r2SCAN+rVV10 gives IrNbS4 in Pmn21 an Ir RMS displacement per axis at 298 K of 0.067 Å, a Nb RMS displacement per axis at 298 K of 0.080 Å and a S RMS displacement per axis at 298 K of 0.081 Å.
r2SCAN+rVV10 shifted to the HSE06 gap gives Rb2SeCl4 in I4/mmm a n_o(589 nm) of 2.03 and a refractive index along the c axis at 589 nm of 1.59.